| crystal | space group | theory | result |
|---|---|---|---|
| Ca2LaS3 | Immm | r2SCAN | unit cell volume 287.2 Å³; number of formula units Z 2 |
| VO2(ClO2) | P1 | r2SCAN+rVV10 | unit-cell volume (Z = 2) 157.4 Å³ |